DFT results

HSE06 hybrid DFT gives Li2ZrTeO6 (R3) an ε_inf of 3.75, a min ω_opt(Γ) of 153 cm^-1 and a highest zone-centre vibrational frequency including the LO shift of 853 cm^-1.